Calculated properties

At the r²SCAN+rVV10 level, CsCuAmS3 in Cmcm shows a band centre from the Fermi level (filled shells, Am 5f) of -1.08 eV, an electrons per atom (filled shells, S 3p) of 4.7 and a band centre from the Fermi level (filled shells, S 3p) of -2.70 eV.
According to r²SCAN+rVV10, Eu5Bi3 in P63/mcm has a band centre from the Fermi level (filled shells, Bi 6p) of -2.19 eV.
At the r2SCAN level, CaLaNi₂As₂ in P3̄m1, No. 164 shows a band centre from the Fermi level (filled shells, As 4s) of -11.10 eV, an electrons per atom (filled shells, As 4p) of 4.2 and a band centre from the Fermi level (filled shells, As 4p) of -3.20 eV.
According to r²SCAN+rVV10, BaIn₂Bi₂ in P6₃/mmc, No. 194 has a band centre from the Fermi level (filled shells, Bi 6s) of -11.12 eV, an electrons per atom (filled shells, Bi 6p) of 3.9 and a band centre from the Fermi level (filled shells, Bi 6p) of -2.49 eV.
At the r2SCAN level, La2AgMnSe5 in Cmcm shows a band centre from the Fermi level (filled shells, Mn 3d) of -3.43 eV, an electrons per atom (filled shells, Se 4p) of 4.7 and a band centre from the Fermi level (filled shells, Se 4p) of -3.01 eV.
According to r2SCAN, CeAsSe in Pnma, No. 62 has a band centre from the Fermi level (filled shells, As 4p) of -3.11 eV, an electrons per atom (filled shells, Se 4p) of 4.5 and a band centre from the Fermi level (filled shells, Se 4p) of -2.94 eV.
At the r2SCAN level, Y2ScSnC in P4/mmm shows a band centre from the Fermi level (filled shells, Sn 5p) of -2.59 eV, an electrons per atom (filled shells, C 2p) of 3.4 and a band centre from the Fermi level (filled shells, C 2p) of -2.68 eV.
At the r²SCAN+rVV10 level, Ag₃Bi₃SnSe₈ in R3̄m, No. 166 shows a band centre from the Fermi level (filled shells, Sn 5s) of -8.18 eV, an electrons per atom (filled shells, Sn 5p) of 2.1, an electrons per atom (filled shells, Se 4p) of 4.6 and a band centre from the Fermi level (filled shells, Se 4p) of -3.08 eV.
According to r²SCAN+rVV10, ZrV2Te6 in C2/m has a band centre from the Fermi level (filled shells, Te 5p) of -2.57 eV.